Compound; Space group; Functional; Unit cell volume [Å³]; Number of atoms in the cell; Volume per atom [Å³]
HfMgCs2O4; I-4, No. 82; PBE0; 326.6; 16; 20.41